First-principles data

DyPdBi in F-43m, Sb on Bi's site, in the growth that favours it most
functional: r2SCAN with HSE06 band edges
formation energy with Fermi level at valence band top (charge 0): 0.02 eV

platinum(IV) sulfide (PtS2) in R-3m, Cl dopant on a S site, optimal growth conditions for forming the defect
functional: r2SCAN+rVV10 with HSE06 band edges
formation energy with Fermi level at valence band top (charge +1): 0.18 eV
formation energy with Fermi level at valence band top (charge 0): 1.48 eV
formation energy with Fermi level at valence band top (charge -1): 3.31 eV
formation energy with Fermi level at valence band top (charge -2): 5.55 eV
formation energy with Fermi level at valence band top (charge -3): 7.93 eV

Mg3ZnO4 in Pmmm, O vacancy defect, 2s (0.5, 0, 0.24), growth limit minimizing the defect's ΔH_f
functional: r2SCAN with HSE06 band edges
remark: further charges may be stable
formation energy with Fermi level at valence band top (charge +2): -2.41 eV
formation energy with Fermi level at valence band top (charge +1): -0.06 eV
formation energy with Fermi level at valence band top (charge 0): 2.74 eV

gamma-germanium(IV) nitride, As dopant on a Ge site, Wyckoff 16d, x = 0.5, y = 0.5, z = 0.5, at equilibrium with the competing phases the host would decompose into
functional: r2SCAN with HSE06 band edges
formation energy with Fermi level at valence band top (charge +1): -0.37 eV
formation energy with Fermi level at valence band top (charge -1): 6.08 eV

germanium (Ge), substitutional Sn, optimal growth conditions for forming the defect
functional: r2SCAN with HSE06 band edges
formation energy with Fermi level at valence band top (charge 0): 0.33 eV

In3GaO6 in Ia-3, H in an interstitial position, optimal growth conditions for forming the defect
functional: r2SCAN with HSE06 band edges
formation energy with Fermi level at valence band top (charge +1): -1.76 eV
formation energy with Fermi level at valence band top (charge 0): 0.97 eV

aluminum trifluoride (AlF3) in P4/nmm, H in an interstitial position, optimal growth conditions for forming the defect
functional: r2SCAN with HSE06 band edges
formation energy with Fermi level at valence band top (charge +1): -2.94 eV
formation energy with Fermi level at valence band top (charge 0): 4.10 eV
formation energy with Fermi level at valence band top (charge -1): 10.68 eV

Zn4Se3S in R3m, F on S's site, in the growth that favours it most
functional: r2SCAN with HSE06 band edges
formation energy with Fermi level at valence band top (charge +1): -0.17 eV
formation energy with Fermi level at valence band top (charge -1): 3.55 eV

AgGaTeS in I212121, Te vacancy defect, optimal growth conditions for forming the defect
functional: r2SCAN+rVV10 with HSE06 band edges
remark: further charges may be stable
formation energy with Fermi level at valence band top (charge +2): 1.26 eV
formation energy with Fermi level at valence band top (charge +1): 2.21 eV
formation energy with Fermi level at valence band top (charge 0): 1.88 eV
formation energy with Fermi level at valence band top (charge -1): 2.99 eV
formation energy with Fermi level at valence band top (charge -2): 3.96 eV

Y2OS2 in P21/c, Cl dopant on a S site, 4e site at (0.18, 0.63, 0.58), most favorable growth conditions for the defect
functional: r2SCAN with HSE06 band edges
formation energy with Fermi level at valence band top (charge +1): -2.30 eV
formation energy with Fermi level at valence band top (charge 0): 1.18 eV

Sb4Se3S3 in Pmc21, N dopant on a Se site, lattice site 2a (0 0.05 0.69), growth environment most favourable for its incorporation
functional: r2SCAN+rVV10 with HSE06 band edges
remark: further charges may be stable
formation energy with Fermi level at valence band top (charge +3): 2.12 eV
formation energy with Fermi level at valence band top (charge +2): 2.93 eV
formation energy with Fermi level at valence band top (charge +1): 3.47 eV
formation energy with Fermi level at valence band top (charge -1): 3.02 eV

neodymium iodate (Nd(IO3)3) in P21/c, Mg dopant on a Nd site, equilibrated with the crystal's decomposition phases
functional: r2SCAN with HSE06 band edges
remark: further charges may be stable
formation energy with Fermi level at valence band top (charge +2): 0.27 eV
formation energy with Fermi level at valence band top (charge +1): 1.28 eV
formation energy with Fermi level at valence band top (charge -1): 3.66 eV

GaAl2Sb3 in Cc, H in an interstitial position, optimal growth conditions for forming the defect
functional: r2SCAN+rVV10 with HSE06 band edges
formation energy with Fermi level at valence band top (charge +1): 1.45 eV
formation energy with Fermi level at valence band top (charge -1): 2.38 eV

tetragonal lithium metaborate, interstitial Li, optimal growth conditions for forming the defect
functional: r2SCAN with HSE06 band edges
formation energy with Fermi level at valence band top (charge +1): -2.40 eV
formation energy with Fermi level at valence band top (charge 0): 6.68 eV

Y4Al4O11 in P1, O vacancy defect, lattice site 1a (0.22 0.84 0.71), growth environment most favourable for its incorporation
functional: r2SCAN with HSE06 band edges
remark: The perfect crystal gains by a distortion that a defect or a carrier set off in another calculation, so it is probably unstable at 0 K, and these numbers are for the undistorted form
formation energy with Fermi level at valence band top (charge +2): 1.09 eV
formation energy with Fermi level at valence band top (charge +1): 0.55 eV
formation energy with Fermi level at valence band top (charge 0): 1.04 eV
formation energy with Fermi level at valence band top (charge -1): 3.12 eV
formation energy with Fermi level at valence band top (charge -2): 5.59 eV

HgCd3Se4 in Pmn21, Co dopant on a Cd site, lattice site 2a (0 0.83 0.5), growth environment most favourable for its incorporation
functional: r2SCAN+rVV10 with HSE06 band edges
formation energy with Fermi level at valence band top (charge +2): 0.93 eV
formation energy with Fermi level at valence band top (charge +1): 0.21 eV
formation energy with Fermi level at valence band top (charge 0): 0.16 eV
formation energy with Fermi level at valence band top (charge -1): 1.97 eV